Within DFT (r2SCAN), Ti8N5 (space group P-4m2) is found to have a cell volume (13 atoms) of 150.0 Å³.
Sr3Sn2GeTe6 (space group Pm) was studied in rev-vdW-DF2, where its cell volume equals 417.2 Å³ and its number of formula units Z equals 1.
Within MACE-MPA-0 (machine-learned potential), Au2Sb (space group Fm-3m) is found to have a cell volume (Z = 4) of 282.4 Å³ and a volume per atom of 23.53 Å³.
Within MS2, rock-salt rubidium iodide (space group Fm-3m) is found to have a cell volume (Z = 4) of 408.6 Å³.
B19 MoRh was studied in DFT (r2SCAN), where its cell volume equals 57.92 Å³, its number of atoms in the cell equals 4 and its volume per atom equals 14.48 Å³.
KC (space group I4_1/acd) was studied in PBE+D3, where its cell volume equals 835.3 Å³ and its number of formula units Z equals 16.
Al3BP4 (space group P-43m) was studied in DFT (r2SCAN), where its cell volume (8 atoms) equals 144.7 Å³.
β-silicon nitride was studied in DFT (PBEsol), where its cell volume (Z = 2) equals 146.5 Å³.